Calculated properties

crystal & symmetry & method & result \\
\hline
SnGeSi2O8 & Pmmm & GGA-PBE & cell volume 116.4 Å³; number of atoms in the cell 12 \\
BaCa₃La₂Sb₂O₁₂ & P1, no. 1 & r²SCANh & cell volume 281.2 Å³; number of formula units Z 1 \\
Y₄Rh₃Pt & P4/mmm, no. 123 & r²SCAN & cell volume 162.0 Å³; number of formula units Z 1; volume per atom 20.25 Å³ \\
HfPbSi₄N₈ & P1, no. 1 & GFN1-xTB (tight binding) & cell volume (14 atoms) 169.1 Å³; volume per atom 12.08 Å³ \\